Compound & Space group & Theory & Remark & Formation energy [eV per atom] & experimental value \\
\hline
zincblende CuI & - & GGA-PBE & - & -0.14 & formation enthalpy -67.8 kJ/mol (marshite, 298 K) \\
YAg$_6$Zn$_6$ & Immm & r²SCAN & - & -0.17 & - \\
MnFe$_3$Co$_3$ & Fmm2 & MS1 & doubtful: it includes the strain energy of another functional's geometry & -0.08 & - \\
Rb$_3$FeO$_3$ & C2/m & r²SCAN+U & - & -1.59 & - \\